First-principles data

SnInO4 (I-4m2) by PET-OMat-S (machine-learned potential) -> conventional cell volume 180.8 Å³, number of formula units Z 2, volume per atom 15.07 Å³